DFT results

With PET-OMAD-S (machine-learned potential), we obtain for Ba1 Cs2 Hg2 S4 in C2/m an energy of formation of -1.03 eV per atom.